First-principles data

Compound  Symmetry  Case  Functional  Remark  Result
In₁₂MgLa₄  #229  -  r2SCAN meta-GGA  -  bulk modulus 55 GPa
amorphous CoB (atomic ratio Co:B = 76:24)  -  -  r2SCAN meta-GGA  a learned potential made the glass  mass density ρ_m 8.29 g/cm3
YCaIO₆  #163  -  r2SCAN meta-GGA  -  V_zz at the Ca nucleus 0.81 ×10²¹ V/m²; (V_xx − V_yy)/V_zz at the Ca site 0.00; magnitude of e²qQ/h at the Ca site 0.802 MHz; highest nuclear quadrupole resonance frequency of calcium 0.172 MHz; V_zz at the Y nucleus 11.7 ×10²¹ V/m²; (V_xx − V_yy)/V_zz at the Y site 0.00
RuNdCl  #164  -  vdW-DF-cx  -  formation enthalpy -1.12 eV per atom
ZnMgYLa  #99  -  r2SCAN meta-GGA  -  bulk modulus 44 GPa
Mn₃BaSe₄  #179  -  r2SCAN meta-GGA  -  volume per atom 27.7 Å^3/atom
ZnYPO  #166  Zn vacancy defect  r2SCAN with HSE06 band edges  -  ε(0/−1) − E_v 0.02 eV; E_c − ε(0/−1) 2.02 eV; ε(−1/−2) − E_v 0.09 eV; E_c − ε(−1/−2) 1.95 eV
PtFe₃  #123  -  r2SCAN meta-GGA  -  formation enthalpy -0.18 eV per atom